Computed values

Na<sub>3</sub>USb<sub>3</sub>Se<sub>8</sub> in R-3m, no. 166 | r2SCAN+rVV10 | nearest neighbours (U–Se): 2.85 Å | nearest neighbours (Sb–Se): 2.87 Å | nearest neighbours (Na–Se): 2.99 Å
AgCuVO4 in I-4 | r2SCAN | theoretical band gap: 0.64 eV
SrIn2S4 in Cccm | r2SCAN+rVV10 | energy above hull: 16 meV/atom | cohesive energy: 4.07 eV/atom | density: 4.12 g/cm³
MgMnGa4Se8 in P-4 | r2SCAN+rVV10 | hole mass (in the ab plane): 2.5 m_e | hole mass (along c): 3.7 m_e
VMnB<sub>8</sub> in P2<sub>1</sub>2<sub>1</sub>2, no. 18, isolated Cu impurity | r2SCAN | heat of solution of Cu: 1.76 eV | heat of solution of Cu at saturation: 1.76 eV | change of volume by one atom of Cu: -0.6 Å³ | excess of the heat at saturation over that from the element: 0.00 eV
ErS deposited on β-Ga<sub>2</sub>O<sub>3</sub>(001) | r2SCAN with HSE06 band edges (remark: this method failed its lab check; 4f levels left out) | electron barrier: -0.07 eV | hole barrier: 4.25 eV
C<sub>8</sub>H<sub>11</sub>N<sub>7</sub>O<sub>5</sub> in P-1, no. 2 | r2SCAN+rVV10 | mean Bader charge (C): 0.74 e | mean Bader charge (H): 0.15 e | mean Bader charge (O): -0.62 e | mean Bader charge (N): -0.64 e
Co<sub>2</sub>Pt<sub>2</sub>Al in C2/m, no. 12 | PBEsol (remark: without LO-TO splitting) | top optical phonon: 341 cm⁻¹
NbV<sub>2</sub> in Fd-3m, no. 227 | r2SCAN | electrons per atom (filled shells, Nb 4d): 4.3 | band centre from the Fermi level (filled shells, Nb 4d): -1.41 eV | electrons per atom (filled shells, V 3d): 3.9 | band centre from the Fermi level (filled shells, V 3d): -1.17 eV
Zr<sub>2</sub>Co<sub>3</sub>Al in P6<sub>3</sub>/mmc, no. 194 | r2SCAN | magnetisation: 0.14 T | spin polarisation at Fermi level: -9 %
LaV<sub>3</sub>O<sub>9</sub> in P2<sub>1</sub>/m, no. 11 | r2SCAN | depth of the self-trapped electron's level: 1.34 eV | electron self-trapping energy: 0.50 eV | depth of the level of an electron self-trapped on V: 1.34 eV
Li<sub>5</sub>Cu(PO<sub>4</sub>)<sub>2</sub> in Pm, no. 6 | r2SCAN | field gradient Vzz (Cu): 4.76 ×10²¹ V/m² | field gradient's asymmetry (Cu): 0.74 | quadrupole coupling size (Cu): 25.3 MHz | highest NQR line (Cu): 13.8 MHz
Ba<sub>2</sub>SrMg in P4mm, no. 99 | r2SCAN | width of hyperbolic range: 0.00 eV | mean interband ε2 from 800 to 2500 nm: 28
Y4Ru2Au in R-3m | r2SCAN | mean Bader charge (Y): 1.48 e | mean Bader charge (Ru): -2.19 e | mean Bader charge (Au): -1.55 e
Rb<sub>3</sub>Mo<sub>2</sub>Br<sub>9</sub> in P6<sub>3</sub>/mmc, no. 194 | HSE06 | electronic permittivity: 3.41 | refractive index: 1.85 | birefringence: 0.078 | reflectance below the gap: 0.089 | electronic polarisability: 47.6 Å³ per formula unit
Sc<sub>6</sub>PuO<sub>12</sub> in R-3, no. 148 | r2SCAN+U | energy of formation: -3.65 eV per atom
NaYRuH<sub>6</sub> in F-43m, no. 216, under biaxial strain of -2.4% in the (111) plane | PBEsol | theoretical smallest direct gap: 2.531 eV
Hg2InBi5 in Cm | r2SCAN+rVV10 | nearest neighbours (Hg–In): 2.88 Å | nearest neighbours (Hg–Bi): 3.10 Å | nearest neighbours (In–Bi): 3.11 Å | nearest neighbours (Bi–Bi): 3.13 Å
Ga<sub>3</sub>AlPAs<sub>3</sub> in Pmm2, no. 25 | r2SCAN | volume: 22.2 Å³ per atom
C<sub>30</sub>H<sub>34</sub>O<sub>2</sub> in P-1, no. 2 | r2SCAN+rVV10 | shear modulus: 5.9 GPa | Young's modulus: 15.1 GPa | Poisson ratio: 0.29 | density: 1.27 g/cm³ | hydrostatic bulk modulus: 11.6 GPa | universal anisotropy index: 3.1
wolframite-type MgWO<sub>4</sub> (010) surface | r2SCAN+rVV10 | surface ionization energy: 7.31 eV
Ag3AuZn in C2/c | r2SCAN | volume: 16.7 Å³ per atom
NbFeNiAl in F-43m, no. 216 | r2SCAN | wavelength (dip in reflectance): 580 nm | reflectance (dip in reflectance): 51 %
CSe2 in Pnma | HSE06+BSE | binding energy of the lowest direct exciton: 2.240 eV
Tl<sub>2</sub>PuO<sub>2</sub>F<sub>4</sub> in C2/m, no. 12 | r2SCAN | theoretical band gap: 1.65 eV
B2 ScRu | PBEsol | density of states within about 0.2 eV of the Fermi level: 0.959 states/eV per atom | mean Fermi velocity: 5.120 10⁵ m/s | shear modulus (Hill average): 57.40 GPa | Young's modulus (Hill average): 153.5 GPa | elastic constant C11: 257.0 GPa | elastic constant C12: 106.7 GPa [lab value: Young's modulus = 155 GPa (B2)]
Ti<sub>2</sub>NbSb in P4/mmm, no. 123 | MS-B86bl | density of states within about 0.2 eV of the Fermi level: 0.796 states/eV per atom | mean Fermi velocity: 3.173 10⁵ m/s
ZnCr<sub>2</sub>VO<sub>6</sub> in P1, no. 1 | HSE06 | electronic permittivity: 5.35 | refractive index: 2.31 | birefringence: 0.110 | reflectance below the gap: 0.157 | electronic polarisability: 14.0 Å³ per formula unit
YSc<sub>2</sub>Hf<sub>3</sub>N<sub>6</sub> in C2/m, no. 12 | r2SCAN | elastic constant (C11): 469 GPa | elastic constant (C12): 115 GPa | elastic constant (C13): 123 GPa | elastic constant (C22): 469 GPa | elastic constant (C23): 124 GPa | elastic constant (C33): 449 GPa
In(101)/ZnGa<sub>2</sub>O<sub>4</sub>(111) interface | r2SCAN+rVV10 with HSE06 band edges (remark: this method failed a lab check: a barrier's change between two metals on one substrate) | electron barrier: 0.653 eV | hole barrier: 3.77 eV
CsGaHP<sub>3</sub>O<sub>10</sub> in Pca2<sub>1</sub>, no. 29 | r2SCAN | mean Bader charge (Cs): 0.93 e | mean Bader charge (Ga): 2.14 e | mean Bader charge (H): 0.67 e | mean Bader charge (P): 3.89 e | mean Bader charge (O): -1.54 e
K<sub>4</sub>ZnP<sub>2</sub> in R-3m, no. 166 | r2SCAN+rVV10 | bulk over shear modulus: 2.17 | longitudinal sound speed: 3.95 km/s | transverse sound speed: 2.11 km/s | mean sound speed: 2.36 km/s | Debye temperature: 218 K | minimum lattice thermal conductivity: 0.44 W/(m K)